DFT results

We ran r2SCAN on Pd4Mg3Ca2 (Cmce) and found that its shortest Mg–Pd distance is 2.61 angstrom and its shortest Ca–Pd distance is 2.93 angstrom.

We ran r²SCAN+rVV10 on C15H15CuNO5 (P21) and found that its site-projected magnetic moment of N is 0.06 μB and its site-projected magnetic moment of Cu is 0.67 μB.

When ordered Hf0.5Ti0.5Cu2 (Cmmm) is calculated with r2SCAN, the hafnium 5d occupation number per atom is 3.4, the band center ε_5d − E_F of occupied Hf states is -2.90 eV, the titanium 3d occupation number per atom is 3.0, the band center ε_3d − E_F of occupied Ti states is -2.07 eV, the copper 3d occupation number per atom is 9.7 and the band center ε_3d − E_F of occupied Cu states is -3.81 eV.

When Bi7O5F11 (C2) is calculated with r2SCAN, the formation energy from the elements is -2.20 eV per atom.

When Li2GeO3 (lithium metagermanate) (C2/m) is calculated with r2SCAN, the conduction-band effective mass is 0.53 m_0.

When Ag3SbCl2F6 (C2/m) is calculated with r2SCAN, the ⟨V_Bader⟩(Ag) is 22.0 Å³, the ⟨V_Bader⟩(Sb) is 8.2 Å³, the ⟨V_Bader⟩(Cl) is 28.4 Å³ and the ⟨V_Bader⟩(F) is 14.8 Å³.

When SnCuSbSe3 (P21/m) is calculated with HSE06, the calculated band gap is 0.70 eV.

When CuInTiTe3 (P21/m) is calculated with r2SCAN, the ρ is 6.25 g/cm3, the energy relative to competing phases is 73 meV atom⁻¹, the E_coh is 3.46 eV per atom and the total DOS at the Fermi energy is 0.10 per eV per atom.

We ran r²SCAN+rVV10 on BiCa2Ba2SbO (I4mm) and found that its mean Bader charge on barium atoms is 1.29 e, its mean Bader charge on calcium atoms is 1.42 e, its mean Bader charge on bismuth atoms is -1.92 e, its mean Bader charge on antimony atoms is -1.97 e and its mean Bader charge on oxygen atoms is -1.54 e.

We ran r2SCAN on monazite praseodymium phosphate (remark: 4f levels left out) and found that its first-order pressure coefficient of the electronic gap is 34.9 meV/GPa, its calculated V(dE_g/dV) is -4.22 eV, its calculated hydrostatic deformation potential of the lowest direct gap (dE/d ln V) is -4.82 eV and its bulk modulus is 121 GPa.

We ran r²SCAN+D4 on ordered Mg0.5Cd0.25Zn0.25O (R3m) and found that its directionally averaged hole effective mass (harmonic mean) is 1.166 m_0.

We ran HSE06 on Pt(i) diffusion in Al2O3 (alumina) (corundum, q=0) (remark: r2SCAN's barrier changed by +0.32 eV from the smaller supercell to the larger, so it may not be converged in the cell's size; r2SCAN's value in the smaller cell, where this and the later corrections are taken, differs from the larger cell's by 0.31 eV; this method missed its lab check) and found that its migration energy for three-dimensional diffusion is 1.21 eV.